DFT results

amorphous In73Al13Sn8Ga6 oxide / r2SCAN with HSE06's shift (remark: a learned potential made the glass) / n(633 nm) 2.056
amorphous In91Zn9 oxide / r2SCAN with HSE06's shift (remark: a learned potential made the glass) / n(633 nm) 2.153
a-(In₂O₃)₀.₃₂₅(ZnO)₀.₃₄₄(SnO₂)₀.₃₃₁ / r2SCAN with HSE06's shift (remark: a learned potential made the glass) / n(633 nm) 2.124
amorphous B39H37N24 at 2.572 g/cm³ / r2SCAN with HSE06's shift (remark: a learned potential made the glass; this method failed a lab check: refractive index) / n(633 nm) 2.584
a-(ZnO)₀.₆₈(SnO₂)₀.₃₂ / r2SCAN with HSE06's shift (remark: a learned potential made the glass) / n(633 nm) 2.100
a-(ZnO)₀.₆₆₃(SnO₂)₀.₃₀₁(Ga₂O₃)₀.₀₃₆ / r2SCAN with HSE06's shift (remark: a learned potential made the glass) / n(633 nm) 2.066
a-(ZnO)₀.₄₄(SnO₂)₀.₃₄(MgO)₀.₂₂ / r2SCAN with HSE06's shift (remark: a learned potential made the glass) / n(633 nm) 1.986
a-(SnO₂)₀.₆₀₁(Ga₂O₃)₀.₂₇₃(In₂O₃)₀.₁₂₆ / r2SCAN with HSE06's shift (remark: a learned potential made the glass) / n(633 nm) 2.039
a-(ZnO)₀.₇₈₁(WO₃)₀.₁₅(Ga₂O₃)₀.₀₇ / r2SCAN with HSE06's shift (remark: a learned potential made the glass) / n(633 nm) 2.038